Simulation summary

Within r²SCAN+rVV10, Ag₂AlSbTe₄ [I4̄] is found to have a quadrupole coupling size (Sb) of 19.9 MHz, a highest NQR line (Sb) of 5.96 MHz, a field gradient Vzz (Te) of -20.3 ×10²¹ V/m² and a field gradient's asymmetry (Te) of 0.88.

Within r2SCAN, Co₂InSc [Pmma] is found to have a quadrupole coupling size (In) of 93.9 MHz and a highest NQR line (In) of 14.5 MHz.

CsNb₂O₈U [P3̄m1] was studied in r²SCAN+U, where its quadrupole coupling size (Nb) equals 3.02 MHz and its highest NQR line (Nb) equals 0.503 MHz.

Within r2SCAN, Ir₄La₂Si₃Ti [P4̄m2] is found to have a quadrupole coupling size (Ti) of 15.4 MHz and a highest NQR line (Ti) of 3.30 MHz.

Bi₂CrMnO₆ [P1] was studied in r²SCAN+U, where its quadrupole coupling size (Cr) equals 4.05 MHz and its highest NQR line (Cr) equals 2.14 MHz.

Within r²SCAN+rVV10, C₁₁H₇AuIN [P1̄] is found to have a quadrupole coupling size (I) of 841 MHz and a highest NQR line (I) of 252 MHz.

BKN₂Na₂ [I4/mmm] was studied in r2SCAN, where its quadrupole coupling size (Na) equals 1.55 MHz, its highest NQR line (Na) equals 0.777 MHz, its field gradient Vzz (B) equals -3.49 ×10²¹ V/m², its field gradient's asymmetry (B) equals 0.00, its quadrupole coupling size (B) equals 3.43 MHz and its highest NQR line (B) equals 1.71 MHz.

AsCsMgS₃ [P2₁/m] was studied in r²SCAN+rVV10, where its quadrupole coupling size (As) equals 119 MHz, its highest NQR line (As) equals 59.8 MHz, its field gradient Vzz (Mg) equals 0.75 ×10²¹ V/m², its field gradient's asymmetry (Mg) equals 0.41, its quadrupole coupling size (Mg) equals 3.61 MHz and its highest NQR line (Mg) equals 1.05 MHz.

Within r2SCAN, CaPtZn2Ge [Imm2] is found to have a quadrupole coupling size (Ge) of 13.1 MHz and a highest NQR line (Ge) of 2.15 MHz.

In₂La₅Ni [Pbam] was studied in r2SCAN, where its quadrupole coupling size (In) equals 112 MHz and its highest NQR line (In) equals 18.5 MHz.

K₃Rb₃S₂Se₄ [P6̄2m] was studied in r²SCAN+rVV10, where its quadrupole coupling size (S) equals 47.9 MHz and its highest NQR line (S) equals 24.0 MHz.

CuRhSi₂Y [I4̄m2] was studied in r2SCAN, where its quadrupole coupling size (Cu) equals 9.57 MHz, its highest NQR line (Cu) equals 4.78 MHz, its field gradient Vzz (Si) equals -1.63 ×10²¹ V/m² and its field gradient's asymmetry (Si) equals 0.57.

SrPt(SO4)2 [C2/m] was studied in r2SCAN, where its quadrupole coupling size (S) equals 5.25 MHz and its highest NQR line (S) equals 2.74 MHz.

AlIrLa [Pbcm] was studied in r2SCAN, where its quadrupole coupling size (Al) equals 8.63 MHz and its highest NQR line (Al) equals 2.59 MHz.

Ba2InGaS5 [Cmc21] was studied in r²SCAN+rVV10, where its quadrupole coupling size (Ga) equals 18.7 MHz and its highest NQR line (Ga) equals 9.75 MHz.

orthorhombic GdMnO₃ was studied in r²SCAN+U, where its quadrupole coupling size (Mn) equals 7.02 MHz and its highest NQR line (Mn) equals 2.03 MHz.

GaH₅Li₂ [I4₁/amd] was studied in r2SCAN, where its quadrupole coupling size (Ga) equals 2.46 MHz and its highest NQR line (Ga) equals 1.23 MHz.

Within r²SCAN+rVV10, InKMgP₂ [C2/m] is found to have a quadrupole coupling size (Mg) of 4.24 MHz, a highest NQR line (Mg) of 1.22 MHz, a field gradient Vzz (In) of 14.0 ×10²¹ V/m², a field gradient's asymmetry (In) of 0.37, a quadrupole coupling size (In) of 261 MHz and a highest NQR line (In) of 42.9 MHz.

Within r²SCAN+rVV10, Br₆LiSc₂ [C2/c] is found to have a quadrupole coupling size (Sc) of 12.6 MHz and a highest NQR line (Sc) of 2.57 MHz.

GeNiRhTi [I4̄m2] was studied in r2SCAN, where its quadrupole coupling size (Ge) equals 31.5 MHz and its highest NQR line (Ge) equals 5.25 MHz.

Within r2SCAN, CaCuGa₂Ni [I4̄m2] is found to have a quadrupole coupling size (Ni) of 1.55 MHz, a highest NQR line (Ni) of 0.777 MHz, a field gradient Vzz (Cu) of 1.83 ×10²¹ V/m², a field gradient's asymmetry (Cu) of 0.00, a quadrupole coupling size (Cu) of 9.73 MHz and a highest NQR line (Cu) of 4.86 MHz.

Within r²SCAN+U+rVV10, CsNiRhBr6 [P312] is found to have a quadrupole coupling size (Br) of 244 MHz and a highest NQR line (Br) of 138 MHz.

Br₂H₆N₂Ni [C2/m] was studied in r²SCAN+U+rVV10, where its quadrupole coupling size (N) equals 2.49 MHz, its highest NQR line (N) equals 1.90 MHz, its field gradient Vzz (Br) equals -14.0 ×10²¹ V/m², its field gradient's asymmetry (Br) equals 0.26, its quadrupole coupling size (Br) equals 104 MHz and its highest NQR line (Br) equals 52.7 MHz.

Within r2SCAN, BaMnN₂ [Cmce] is found to have a quadrupole coupling size (Mn) of 8.62 MHz and a highest NQR line (Mn) of 2.41 MHz.

Within r2SCAN, Ge₂Pt₇Sc [I4/mmm] is found to have a quadrupole coupling size (Ge) of 2.88 MHz and a highest NQR line (Ge) of 0.480 MHz.

In₂RhY [Cmcm] was studied in r2SCAN, where its quadrupole coupling size (In) equals 162 MHz and its highest NQR line (In) equals 27.0 MHz.

Within r²SCAN+rVV10, ClCuSe₂ [P2₁/c] is found to have a quadrupole coupling size (Cl) of 13.8 MHz and a highest NQR line (Cl) of 7.79 MHz.

Ag₄InLa₂Zn₃ [P4̄m2] was studied in r2SCAN, where its quadrupole coupling size (In) equals 183 MHz and its highest NQR line (In) equals 30.6 MHz.

Within r2SCAN, Ti3NbMo [C2/m] is found to have a quadrupole coupling size (Mo) of 2.20 MHz and a highest NQR line (Mo) of 0.628 MHz.

Within r2SCAN, HfTaGe [Pnma] is found to have a quadrupole coupling size (Ta) of 834 MHz, a highest NQR line (Ta) of 178 MHz, a field gradient Vzz (Ge) of 4.13 ×10²¹ V/m², a field gradient's asymmetry (Ge) of 0.89, a quadrupole coupling size (Ge) of 19.6 MHz and a highest NQR line (Ge) of 3.05 MHz.

CsKSnTe2Se [P-1] was studied in r²SCAN+rVV10, where its quadrupole coupling size (K) equals 0.574 MHz, its highest NQR line (K) equals 0.330 MHz, its field gradient Vzz (Sn) equals 11.9 ×10²¹ V/m², its field gradient's asymmetry (Sn) equals 0.81, its field gradient Vzz (Se) equals 37.3 ×10²¹ V/m² and its field gradient's asymmetry (Se) equals 0.08.

Within r²SCAN+U, Co₃MgMnO₈ [C2] is found to have a quadrupole coupling size (Mn) of 13.1 MHz and a highest NQR line (Mn) of 3.83 MHz.